Calculations on Au3CuMg2Y2 (I4mm, no. 107) with HSE yield a bulk modulus of 76 GPa.
Calculations on Ba2ClCo2F7 (P2_1/m, no. 11) (T = 300 K) with r2SCAN+U yield a frequency below which heat is carried (50%) of 43 cm-1 and a frequency below which heat is carried (90%) of 255 cm-1.
With r²SCAN, we obtain for Cu2Ga2TeSe3 (C2) an electron density of states mass of 0.082 m_e, an effective density of conduction states at 300 K of 5.9e+17 per cm³, a distance to the next conduction band of 1.44 eV, a hole mass of 0.59 m_e, a hole density of states mass of 0.72 m_e and an effective density of valence states at 300 K of 1.5e+19 per cm³.
Calculations on CeK2Pd3S6 (Fmmm, no. 69) with r2SCAN+rVV10 yield a mean electron mass of 10.00 electron masses.